DFT results

* ZrW2 on O-terminated diamond(001): r²SCAN interfacial energy -3.67 J m-2
* film of PdIn on α-Ga2O3(0001): r²SCAN interfacial energy 0.99 J m-2
* TaC on GaAs(001): r²SCAN interfacial energy 1.44 J m-2
* La5Si3 on Si(111), with segregated F: r²SCAN interfacial energy -1.63 J m-2
* RuB2 on β-Ga2O3(010): r²SCAN interfacial energy 1.84 J m-2
* film of Ta5Si3 on Si(001), with Te segregation: r²SCAN interfacial energy 1.59 J m-2
* film of CaSi on InGaP2(001): r²SCAN interfacial energy -0.45 J m-2
* Al on Ge(111): r²SCAN interfacial energy 0.82 J m-2
* film of Sc3Si5 on CdSe(000-1): r²SCAN interfacial energy -0.51 J m-2
* film of IrSi on Ge(001): r²SCAN interfacial energy 1.12 J m-2
* film of YS on AlN(0001): r²SCAN interfacial energy 0.73 J m-2
* film of PdSi on Si(111), with Al segregation: r²SCAN interfacial energy 0.61 J m-2
* film of WGe2 on ZnO(000-1): r²SCAN interfacial energy 1.46 J m-2
* Hf3Ge2 on Si(001): r²SCAN interfacial energy 0.58 J m-2
* film of RuB2 on AlGaSb2(001): r²SCAN interfacial energy 1.06 J m-2
* film of ZrIr2 on O-terminated diamond(111): r²SCAN interfacial energy -2.95 J m-2